Task: estimate the PET-OMAD-S (machine-learned potential) result for ZnRh₂Nb [I4/mmm].
Answer: lowest optical phonon at the zone centre (negative if imaginary) 153.1 cm⁻¹

Task: estimate the GGA-PBEsol result for Pd₆RuZn [P4/mmm].
Answer: density of states within about 0.2 eV of the Fermi level 1.236 states/eV per atom, spin polarisation near the Fermi level 11.55 % and largest spin moment on one atom 0.925 μB

Q: What does r²SCAN give for PdRu₆Ta₅ [Immm]?
A: The states at the Fermi level is 0.48 per eV per atom.

Q: What does r²SCAN give for the (10-12) face of Zn₂CaBaGe₂ [P-3m1] (terminated by Ge over Zn)?
A: The work function is 3.2 eV.